Calculated properties

| Formula | Space group | Method | Result |
|---|---|---|---|
| Ca2TeCl2 | P-3m1, No. 164 | r2SCAN+rVV10 | unit cell volume (5 atoms) 138.2 Å³; volume per atom 27.65 Å³ |
| InGaTlSb3 | Cc, No. 9 | PET-MAD-S 1.6 (machine-learned potential) | conventional cell volume 807.3 Å³; number of atoms in the cell 24 |
| Cu4In3Sn | Pmm2, No. 25 | r2SCAN | volume of the unit cell (8 atoms) 141.3 Å³; volume per atom 17.66 Å³ |
| NbMoCN | R3m, No. 160 | LDA | unit cell volume (hexagonal axes) 126.0 Å³; number of formula units Z 3 |
| Be7Si2O11 | Pna21, No. 33 | r2SCAN | cell volume (160 atoms) 1299 Å³ |
| WAlO4 | Cmmm, No. 65 | PBEsol | volume of the conventional unit cell 118.9 Å³; number of atoms in the cell 12 |
| AgCu2Br4 | P-42m, No. 111 | GFN1-xTB (tight binding) | cell volume V (Z = 1) 203.5 Å³; volume per atom 29.07 Å³ |
| orthorhombic tridymite (SiO2) | C2221, No. 20 | revTPSS | unit cell volume (24 atoms) 377.7 Å³ |
| LiPd6Ge | Fm-3m | r2SCAN | unit cell volume 464.3 Å³; number of atoms in the cell 32 |
| Y3Mn3Ga2Ge | P-62m | r2SCAN | unit cell volume 184.1 Å³; number of atoms in the cell 9; volume per atom 20.46 Å³ |
| TaTiNb4Si4 | P4/m | MS2 | conventional cell volume 155.1 Å³; number of atoms in the cell 10 |
| C6H15N3O7 | P21, No. 4 | PET-OMat-S+D3(BJ) (machine-learned potential) | volume of the conventional unit cell 535.2 Å³; number of atoms in the cell 62; volume per atom 8.632 Å³ |
| PbAuOF | P4/nmm, No. 129 | SevenNet-l3i5 (machine-learned potential) | unit-cell volume 130.5 Å³; number of formula units Z 2 |
| LaNiO3 | R-3c | r2SCAN | cell volume (hexagonal axes, 30 atoms) 337.8 Å³ |
| Ge2P2S6 | P21/c | r2SCAN | conventional cell volume (20 atoms) 462.4 Å³ |
| BaYb2As2 | P-3m1, No. 164 | r2SCAN | unit-cell volume 161.2 Å³; number of atoms in the cell 5 |